Calculated properties

MgThGe3O9 (R-3) by DFT (r2SCAN) -> conventional cell volume (hexagonal axes, Z = 6) 936.6 Å³, volume per atom 11.15 Å³
La2LuScO6 (P-6m2) by hybrid DFT (HSE06) -> unit cell volume (10 atoms) 155.8 Å³
Ag1 Cs2 F6 Ir1 (No. 225) by r²SCAN+rVV10 -> conventional cell volume (Z = 4) 687.6 Å³, volume per atom 17.19 Å³
Mg2Co3Cu3C2 (P-4m2) by PET-OMat-S (machine-learned potential) -> unit cell volume (10 atoms) 114.4 Å³, volume per atom 11.44 Å³
Mn5 O8 (No. 12) by r²SCANh -> unit-cell volume (26 atoms) 268.3 Å³
Pd by optB88-vdW -> cell volume V 61.15 Å³, number of atoms in the cell 4
Cu2 H2 Ni6 O9 (No. 12) by r²SCAN+rVV10 -> unit cell volume 330.2 Å³, number of formula units Z 2, volume per atom 8.690 Å³
Ge1 Se3 Si1 (No. 12) by r²SCAN+rVV10 -> unit cell volume (Z = 4) 504.4 Å³
Ca1 Hf1 O5 Si1 (No. 15) by DFT (LDA) -> unit cell volume (32 atoms) 387.2 Å³, volume per atom 12.10 Å³
In4 S4 Se1 Te1 (No. 12) by DFT (PBEsol) -> unit cell volume 513.1 Å³, number of formula units Z 2
La3Y2Hf5N10 (C2/m) by DFT (PBEsol) -> conventional cell volume 538.4 Å³, number of formula units Z 2
AgTlGeSe4 (I-4) by PET-OMat-S (machine-learned potential) -> volume of the conventional unit cell (14 atoms) 393.7 Å³
Co2 Hf2 In1 Ir2 Pb1 (No. 115) by TPSS -> cell volume V 132.5 Å³, number of atoms in the cell 8
Ga3 Nb1 (No. 139) by DFT (r2SCAN) -> cell volume (8 atoms) 125.4 Å³
TiNbTc (P3m1) by DFT (r2SCAN) -> unit cell volume (3 atoms) 48.24 Å³
InScO3 (P63/mmc) by PW91 -> volume of the unit cell (Z = 2) 132.0 Å³, volume per atom 13.20 Å³
luzonite-type In3GaAs4 (P-43m) by PBE+D3 -> unit cell volume 219.6 Å³, number of formula units Z 1
ordered W0.8Mo0.2 (No. 166) by PET-OMAD-S (machine-learned potential) -> unit cell volume (hexagonal axes, 15 atoms) 234.5 Å³
Cs1 In2 P3 Zn1 (No. 40) by DFT (r2SCAN) -> unit cell volume 735.8 Å³, number of formula units Z 4, volume per atom 26.28 Å³
F6 Li1 Mo1 Tl1 (No. 149) by DFT (r2SCAN) -> unit cell volume (9 atoms) 148.4 Å³
Fe2 Sc3 Si3 (No. 63) by DFT (r2SCAN) -> unit cell volume 512.3 Å³, number of atoms in the cell 32, volume per atom 16.01 Å³
Ge1 S1 (No. 11) by r²SCAN+rVV10 -> unit cell volume (4 atoms) 85.74 Å³
Cu2 Ge1 Te4 Zn1 (No. 25) by r²SCAN+rVV10 -> cell volume (Z = 1) 215.0 Å³
Dy1 Ge2 Rh1 (No. 71) by DFT (r2SCAN) -> cell volume 598.7 Å³, number of atoms in the cell 32